First-principles data

[PBEsol+SOC] VAu in Pm-3m (remark: doubtful: it includes the strain energy of another functional's geometry): energy relative to the P21/m structure = 170.3 meV/atom